DFT results

Q: What does PET-OMAD-S (machine-learned potential) give for Sr3Ag2Mg2P4 (P-3m1)?
A: The unit-cell volume (Z = 1) is 249.3 Å³.